DFT results

YMg₄Rh₂ (space group P4₂/mnm, #136) by r²SCAN -> intensity reflection coefficient at 450 nm 59 %, intensity reflection coefficient at 550 nm 61 %, intensity reflection coefficient at 633 nm 65 %, intensity reflection coefficient at 650 nm 65 %
amorphous Fe–Co–B alloy (63 at.% Fe, 19 at.% Co and 18 at.% B) by r²SCAN (remark: a learned potential made the glass) -> dens. 7.61 g/cm3